DFT results

compound, symmetry, method, result
GeSi9, Imm2, Tersoff (force field), unit-cell volume 405.5 Å³; number of formula units Z 2; volume per atom 20.28 Å³
AgScRb₂Cl₆, P4/mmm, SevenNet-l3i5 (machine-learned potential), unit-cell volume 291.3 Å³; number of atoms in the cell 10
CdPt₄Ba, F-43m, PET-OMat-S (machine-learned potential), unit-cell volume (Z = 4) 483.2 Å³
Bi2Sb3P3, P-1, r2SCAN+rVV10, unit-cell volume 1832 Å³; number of atoms in the cell 64
V₂Ta₂Mg₂O₉, P-3c1, DFT (r2SCAN), unit-cell volume 327.9 Å³; number of formula units Z 2
barium arsenate (Ba₃(AsO₄)₂), R-3m, DFT (r2SCAN), "unit-cell volume (hexagonal axes, 39 atoms) 616.6 Å³"
ThZn₂Rb₂SeS₄, Cmcm, DFT (r2SCAN), unit-cell volume (40 atoms) 1117 Å³
LiK₂BO₃, C2, DFT-PBE, unit-cell volume 395.6 Å³; number of atoms in the cell 28; volume per atom 14.13 Å³